Computed values

formula	space group	method	remark	result
NaFeMnO4	Imma	LAK	-	volume of the conventional unit cell (28 atoms) 314.9 Å³
Pt3Ni3P2	P-4m2	PET-OMat-S (machine-learned potential)	-	volume of the conventional unit cell 105.5 Å³; number of formula units Z 1; volume per atom 13.19 Å³
LiBeN	P21/c	r2SCAN+rVV10	-	cell volume V 100.2 Å³; number of formula units Z 4
HfWO5	Pmm2	r2SCAN	-	unit cell volume (Z = 2) 197.4 Å³
MoAl5	P321	PET-MAD-S 1.6 (machine-learned potential)	-	conventional cell volume 904.2 Å³; number of formula units Z 10
HfGe2Si3N8	C2	r2SCAN	-	conventional cell volume 305.1 Å³; number of atoms in the cell 28
Ca4CdAs	P4/mmm	PBEsol	-	unit cell volume (6 atoms) 188.5 Å³; volume per atom 31.41 Å³
schiavinatoite (NbBO4)	-	HSE06	-	conventional cell volume (24 atoms) 210.7 Å³
Ir2Pt3	R-3m	r2SCAN	-	unit cell volume (hexagonal axes, 15 atoms) 222.9 Å³
CrVMoO6	C2/m	r2SCAN	-	volume of the unit cell (36 atoms) 369.0 Å³
SnSi3	I-42d	HSE06	-	unit cell volume 370.9 Å³; number of formula units Z 4
GaSn3I5Cl4	P-3	r2SCAN	-	volume of the unit cell (26 atoms) 1017 Å³
Sc3NiGa3Ge2	P-62m	LAK	doubtful: the cell isn't fully relaxed	volume of the conventional unit cell (Z = 1) 155.8 Å³
YFe2Ge2	I4/mmm	PBEsol	-	cell volume 154.7 Å³; number of atoms in the cell 10; volume per atom 15.47 Å³
Bi2SnSe4	R3m	r2SCAN+rVV10	-	unit cell volume (hexagonal axes, Z = 3) 603.8 Å³; volume per atom 28.75 Å³
Sr2ZrTiO6	I4/m	MACE-MPA-0 (machine-learned potential)	-	unit cell volume (20 atoms) 266.3 Å³